Calculations on RbSb2 in C2/m with r2SCAN+rVV10 yield a formation enthalpy of -0.40 eV/atom.

Calculations on Al2GeTe4 in R-3m with r2SCAN+rVV10 yield a formation enthalpy of -0.34 eV/atom.

Calculations on BrCaCl3Cs2 in Cmcm with HSEsol yield a formation enthalpy of -2.32 eV/atom.

With GGA-PBEsol, we obtain for ScAlO3 (scandium aluminate) in R3c a formation enthalpy of -3.32 eV/atom.

Calculations on NaICl4 (sodium tetrachloroiodate) in C2/m with r2SCAN meta-GGA yield a formation enthalpy of -0.86 eV/atom.

Calculations on Ag2LaLuS4 in P-1 with r2SCAN meta-GGA yield a formation enthalpy of -1.55 eV/atom.

With GGA-PBE, we obtain for F6PrTm in Fm-3m a formation enthalpy of -4.05 eV/atom.

With r2SCAN+U, we obtain for NaCrVF6 in P312 a formation enthalpy of -3.02 eV/atom.